Simulation summary

* NiPt4Zn3 (#139): DFT (r2SCAN) DOS at the Fermi level (SOC included) 0.34 per eV per atom, cohesive energy with SOC 4.17 eV atom⁻¹
* Li2S (Pnma), -1.5% biaxial strain in the (100) plane, other dimensions held: DFT (r2SCAN) lowest zone-center optical phonon frequency (negative if imaginary) 95.42 cm⁻¹, relative permittivity ε_r (electronic contribution, averaged over directions) 4.124, long-wavelength refractive index n_∞ averaged over polarisation directions 2.031
* BaGa2As2 (#10): r2SCAN+rVV10 energy above hull (E_hull) 24 meV/atom, E_coh 3.67 eV atom⁻¹, mass per unit volume 5.53 g cm⁻³ [measured: BaGa2As2 (phase not stated): density = 5.53 g/cm³ (200 K, calculated from X-ray cell)]
* RbAgRuF6 (#149): DFT (r2SCAN) hole effective mass in the ab plane 15 m_0, c-axis hole effective mass 42 m_0
* InNbO4 (indium orthoniobate) (#30), +2.4% isotropic strain within the (001) plane: DFT-PBEsol lowest zone-center optical phonon frequency (negative if imaginary) 117.7 cm⁻¹, relative permittivity ε_r (electronic contribution, averaged over directions) 5.481, long-wavelength refractive index n_∞ averaged over polarisation directions 2.341
* Y6TaO12 (#148): DFT (r2SCAN) volume V at T = 300 K 13.69 A^3/atom, ρ(300 K) 5.79 g cm⁻³, B_static 162 GPa
* HfAlSe (P4/nmm): MACE-MPA-0 (machine-learned potential) formation energy -0.8 eV atom⁻¹
* AgGa2Al (P3m1): DFT (r2SCAN) reflectivity at 450 nm 82 %, reflectivity at 550 nm 86 %, reflectivity at 633 nm 87 %, reflectivity at 650 nm 86 %